Computed values

At the r²SCAN level, orthorhombic Ac₃Au₂ (Pnma) shows an energy above hull of 48 meV/atom, a cohesive energy of 4.17 eV/atom, a states at Fermi level of 0.86 per eV per atom, an unenhanced Sommerfeld coefficient of 10.15 mJ/(mol K²), a density of 10.35 g/cm³ and a formation energy with spin-orbit coupling of -0.704 eV/atom.
At the r²SCAN level, tetragonal KIn₄ (I4/mmm) shows an energy above hull of 0.0 meV/atom, a cohesive energy of 2.34 eV/atom, a states at Fermi level of 0.24 per eV per atom, an unenhanced Sommerfeld coefficient of 2.85 mJ/(mol K²) and a density of 5.53 g/cm³.
According to r²SCAN, rhombohedral LiBa₄Tl₃ (R-3m) has an energy above hull of 18 meV/atom, a cohesive energy of 2.41 eV/atom, a states at Fermi level of 0.60 per eV per atom, an unenhanced Sommerfeld coefficient of 11.28 mJ/(mol K²), a density of 6.13 g/cm³ and a formation energy with spin-orbit coupling of -0.451 eV/atom.
At the r²SCAN level, monoclinic CoIr₂Te₆ (C2/m) shows an energy above hull of 12 meV/atom, a cohesive energy of 3.90 eV/atom, a states at Fermi level of 0.26 per eV per atom, an unenhanced Sommerfeld coefficient of 5.49 mJ/(mol K²), a density of 9.44 g/cm³ and a formation energy with spin-orbit coupling of -0.260 eV/atom.
At the r2SCAN+U level, cubic YMn₇O₁₂ (Im-3) shows an energy above hull of 48 meV/atom, a states at Fermi level of 0.15 per eV per atom, an unenhanced Sommerfeld coefficient of 7.0 mJ/(mol K²) and a density of 5.38 g/cm³.
According to r²SCAN, Y3PN5 (I4/mcm) has an energy above hull of 139 meV/atom, a cohesive energy of 5.87 eV/atom, a states at Fermi level of 0.41 per eV per atom, an unenhanced Sommerfeld coefficient of 8.73 mJ/(mol K²) and a density of 5.57 g/cm³.
According to r²SCAN, cubic PdPtCuZn (F-43m) has an energy above hull of 0.0 meV/atom, a cohesive energy of 4.22 eV/atom, a states at Fermi level of 0.17 per eV per atom, an unenhanced Sommerfeld coefficient of 1.56 mJ/(mol K²), a density of 13.14 g/cm³ and a formation energy with spin-orbit coupling of -0.415 eV/atom.
At the r2SCAN+rVV10 level, CaSn2P2 (R-3m) shows an energy above hull of 0.0 meV/atom, a cohesive energy of 3.86 eV/atom, a states at Fermi level of 0.08 per eV per atom, an unenhanced Sommerfeld coefficient of 0.95 mJ/(mol K²), a density of 4.65 g/cm³ and a formation energy with spin-orbit coupling of -0.608 eV/atom.